First-principles data

Task: estimate the r²SCAN result for tetragonal ordered In0.2Al0.8As0.8Sb0.2 in I-4m2, tetragonal (2 GPa).
Answer: ΔV/V -2.746 %

Q: What does r²SCAN give for tetragonal LaZn3Al in I4mm, tetragonal (4 GPa)?
A: The ΔV/V is -4.624 %.

Task: estimate the r²SCAN result for trigonal Sc2C (discandium carbide) in P-3m1, trigonal (4 GPa).
Answer: ΔV/V -4.540 %